Simulation summary

Compound  Symmetry  Theory  Result
tetragonal Ni$_{2}$ZnGa$_{2}$ intermetallic  P4/mbm, #127  r²SCAN  unscreened plasma energy of free electrons 5.04 eV; least unscreened plasma energy over polarisations 4.79 eV; lowest plasmon 13.91 eV; plasmonic quality −ε1/ε2 at 633 nm 0.14; sunlight absorbed by an opaque piece 42 %; daylight through a 10 nm film 21 %
rhombohedral barium strontium zinc silicide BaSr$_{2}$Zn$_{2}$Si$_{2}$  R$\bar{3}$m, #166  r²SCAN+rVV10  unscreened plasma energy of free electrons 1.84 eV; least unscreened plasma energy over polarisations 1.52 eV; lowest plasmon 10.50 eV; sunlight absorbed by an opaque piece 58 %; daylight through a 10 nm film 30 %; width of hyperbolic range 0.00 eV
orthorhombic TiIn$_{2}$ intermetallic  Cmmm, #65  r²SCAN  unscreened plasma energy of free electrons 3.36 eV; least unscreened plasma energy over polarisations 2.77 eV; lowest plasmon 13.16 eV; sunlight absorbed by an opaque piece 45 %; daylight through a 10 nm film 22 %; width of hyperbolic range 0.00 eV
tetragonal Hf$_{3}$In intermetallic  I4/mmm, #139  r²SCAN  unscreened plasma energy of free electrons 3.61 eV; least unscreened plasma energy over polarisations 2.29 eV; lowest plasmon 16.15 eV; sunlight absorbed by an opaque piece 43 %; daylight through a 10 nm film 20 %; width of hyperbolic range 0.00 eV
orthorhombic ZrRh$_{6}$Zn$_{5}$ intermetallic  Cmmm, #65  r²SCAN  unscreened plasma energy of free electrons 4.67 eV; least unscreened plasma energy over polarisations 4.23 eV; lowest plasmon 13.75 eV; sunlight absorbed by an opaque piece 42 %; daylight through a 10 nm film 25 %; width of hyperbolic range 0.00 eV
orthorhombic Ag$_{5}$Al$_{7}$ intermetallic  Pmm2, #25  r²SCAN  unscreened plasma energy of free electrons 5.93 eV; least unscreened plasma energy over polarisations 5.64 eV; lowest plasmon 12.99 eV; plasmonic quality −ε1/ε2 at 633 nm 1.1; sunlight absorbed by an opaque piece 19 %; daylight through a 10 nm film 15 %
orthorhombic yttrium aluminum germanide Y$_{4}$AlGe$_{8}$  Pmm2, #25  r²SCAN  unscreened plasma energy of free electrons 3.34 eV; least unscreened plasma energy over polarisations 1.50 eV; lowest plasmon 15.59 eV; plasmonic quality −ε1/ε2 at 633 nm 0.31; sunlight absorbed by an opaque piece 36 %; daylight through a 10 nm film 23 %
TiMnAl2  P4/mmm  r²SCAN  unscreened plasma energy of free electrons 4.87 eV; least unscreened plasma energy over polarisations 4.71 eV; lowest plasmon 16.68 eV; plasmonic quality −ε1/ε2 at 633 nm 0.06; sunlight absorbed by an opaque piece 43 %; daylight through a 10 nm film 30 %
tetragonal Pd$_{12}$Cu$_{3}$Au intermetallic  P4/mmm, #123  r²SCAN  unscreened plasma energy of free electrons 5.90 eV; least unscreened plasma energy over polarisations 5.68 eV; plasmonic quality −ε1/ε2 at 633 nm 0.71; sunlight absorbed by an opaque piece 27 %; daylight through a 10 nm film 24 %; width of hyperbolic range 0.00 eV
tetragonal Pd$_{3}$PtAu$_{2}$ intermetallic  P4/mmm, #123  r²SCAN  unscreened plasma energy of free electrons 5.86 eV; least unscreened plasma energy over polarisations 5.28 eV; plasmonic quality −ε1/ε2 at 633 nm 0.70; sunlight absorbed by an opaque piece 29 %; daylight through a 10 nm film 25 %; width of hyperbolic range 0.00 eV
ZrVMn4  R3m  r²SCAN  unscreened plasma energy of free electrons 3.25 eV; least unscreened plasma energy over polarisations 3.06 eV; lowest plasmon 16.42 eV; sunlight absorbed by an opaque piece 43 %; daylight through a 10 nm film 18 %; width of hyperbolic range 0.00 eV
tetragonal B$_{2}$C$_{2}$Y  I4/mcm, #140  r²SCAN  unscreened plasma energy of free electrons 5.58 eV; least unscreened plasma energy over polarisations 5.43 eV; lowest plasmon 19.34 eV; sunlight absorbed by an opaque piece 48 %; daylight through a 10 nm film 63 %; width of hyperbolic range 0.00 eV